| crystal | symmetry | system | experiment | theory | electron-phonon coupling constant λ |
|---|---|---|---|---|---|
| MgSc2S3 | P-3m1 | - | - | linear response in PBEsol | 0.46 |
| ZrNbC2 | R-3m | spin-orbit: if heavy | - | linear response in r2SCAN | 0.64 |
| ScMo2C2H | P-3m1 | spin-orbit: if heavy | - | linear response in r2SCAN | 0.74 |
| Sc3Zr3N4 | C2/m | - | - | linear response in r2SCAN | 0.48 |
| Sr2ZnGeSi2 | Pmm2 | spin-orbit: if heavy | - | linear response in r2SCAN | 0.55 |
| ZnGa3 | Cm | spin-orbit: if heavy | - | linear response in r2SCAN | 0.51 |
| MgB2 | I4_1/amd | - | MgB2 (P6/mmm): electron–phonon coupling constant 0.9 (by McMillan's formula, from measured Tc and average phonon energy, mu* = 0.1 assumed) | linear response in r2SCAN | 0.36 |